First-principles data

Crystal & Symmetry & Case & Theory & Remark & Result \\
\hline
Ti4O5 & I4/m & - & r2SCAN+U & - & mean α$_L$ (1000 K) 9.2 10⁻⁶/K; mean α$_L$ (1300 K) 9.3 10⁻⁶/K \\
Tl$_5$PaTe$_5$ & C2/m, monoclinic & - & r2SCAN+rVV10 & - & Te 5s orbital occupancy per atom 1.7; mean energy of the filled tellurium 5s states measured from the valence band edge -10.50 eV; Te 5p orbital occupancy per atom 4.2; mean energy of the filled tellurium 5p states measured from the valence band edge -1.89 eV \\
Sc$_6$SnSe$_3$S$_2$ & C2/m, monoclinic & - & DFT-r2SCAN & - & L* (CIELAB colour) 69; color coordinate a* 0.00; CIELAB b* 10; C*$_{ab}$ 10 \\
TiVIr$_2$ & Cmcm, orthorhombic & - & DFT-r2SCAN & - & Ti 3d orbital occupancy per atom 2.8; occupied Ti 3d band center relative to the Fermi level -2.81 eV; V 3d orbital occupancy per atom 3.9; occupied V 3d band center relative to the Fermi level -1.95 eV; Ir 5d orbital occupancy per atom 7.9; occupied Ir 5d band center relative to the Fermi level -3.38 eV \\
Y$_3$Pd$_4$Sn$_4$ & Immm, orthorhombic & - & DFT-r2SCAN & - & V/N 22 A^3/atom \\
Cr$_3$B$_4$ & Immm, orthorhombic & - & DFT-r2SCAN & - & magnetization M 0.0 μB per atom \\
ZrAgAl & Cmcm, orthorhombic & (010) surface, film 8.0 angstroms in thickness & r2SCAN+SOC & - & surface energy γ 1.5 J/m^2 \\
La$_4$GePS$_2$ & P2/m, monoclinic & - & r2SCAN+rVV10 & - & real part ε$_1$ of the complex permittivity for 633 nm light 4.7; imaginary part of the dielectric function at 633 nm 5.9 \\
RhPdZn$_4$ & C2/m, monoclinic & - & DFT-r2SCAN & - & real part ε$_1$ of the complex permittivity for 633 nm light -5.5; imaginary part of the dielectric function at 633 nm 13 \\
In$_{10}$SnS$_{14}$ & Pm, monoclinic & (10-2) surface & DFT-r2SCAN & - & surface energy γ 0.4 J/m^2 \\
Ta$_2$Co$_2$AlSb & I-42d, tetragonal & - & DFT-r2SCAN & without LO-TO splitting & highest-frequency Γ mode without LO–TO splitting 356 cm-1 \\
LiO2Br & P42/ncm & -2.4% biaxial strain in the (001) plane & r2SCAN-L & - & calculated lowest direct bandgap 1.667 eV \\
La$_4$PdZn & F-43m, cubic & - & DFT-r2SCAN & - & V$_{zz}$ at the Pd nucleus 14.0 ×10²¹ V/m²; electric field gradient asymmetry η at the palladium nucleus 0.00; Pd quadrupolar coupling magnitude 223 MHz; highest pure quadrupole resonance frequency of palladium 66.9 MHz; V$_{zz}$ at the Zn nucleus 1.17 ×10²¹ V/m²; electric field gradient asymmetry η at the zinc nucleus 0.00 \\
Mn$_2$SiSe$_4$ olivine & - & - & DFT-r2SCAN & - & rms displacement of Mn along the a axis at 298 K 0.122 Å; rms displacement of Mn along the b axis at 298 K 0.124 Å; r.m.s. amplitude of thermal vibration of Mn along the c-axis at T = 298 K 0.120 Å; rms displacement of Si along the a axis at 298 K 0.097 Å; rms displacement of Si along the b axis at 298 K 0.099 Å; r.m.s. amplitude of thermal vibration of Si along the c-axis at T = 298 K 0.084 Å \\
YZnAl & P6$_3$/mmc, hexagonal & (10-10) surface, outermost layer a half-occupied layer of Y, subsurface ZnAl & DFT-r2SCAN & - & tensile surface stress τ averaged over in-plane directions 1.0 N/m \\
In$_3$AsS$_3$ & Cm, monoclinic & - & DFT-PBEsol & - & V/N 27 A^3/atom \\
Cd4TeSe2S & I-42m & Eu on Cd's site & r2SCAN+rVV10 with HSE06 band edges & - & (0/+) level relative to the valence band maximum 0.26 eV; (0/+) level's depth below the conduction band minimum 1.29 eV \\
marcasite-type FeP2 & Pnnm & interstitial H, in the growth that favours it most & r2SCAN with HSE06 band edges & further charges may be stable & defect formation energy at the valence band maximum (q = +1) 0.65 eV \\
K$_3$YBi$_2$Se$_6$ & C2/m, monoclinic & - & r2SCAN+rVV10 & - & density of states effective mass for electrons 0.89 m_0; effective conduction band density of states (300 K) 2.1e+19 cm⁻³; energy separation between the two lowest conduction bands 0.85 eV; hole mass 0.89 m_0; effective hole mass for density of states calculations 5.7 m_0; effective density of states in the valence band at 300 K 3.4e+20 cm⁻³ \\
Se4S & C2 & - & DFT-r2SCAN & - & calculated smallest direct gap 1.71 eV \\
InP & - & cadmium at the indium position (CdIn), at the chemical potential limit most favorable to the defect & r2SCAN+rVV10 with HSE06 band edges & - & defect formation energy at the valence band maximum (q = 0) 1.09 eV; defect formation energy at the valence band maximum (q = -1) 1.13 eV \\
MgLuNO & Pmma, orthorhombic & - & DFT-PBEsol & - & calculated lowest direct bandgap 1.182 eV \\
PdAuZn & I4mm, tetragonal & - & DFT-r2SCAN & - & bulk resistivity at room temperature 6 μΩ cm \\
Cu$_2$HgPbSSe$_3$ & Cm, monoclinic & using the Cu$_2$HgGeSSe$_3$ cell parameters & DFT-PBEsol & - & frequency of the lowest Γ-point optical mode (negative values denote imaginary frequencies) 11.99 cm-1 \\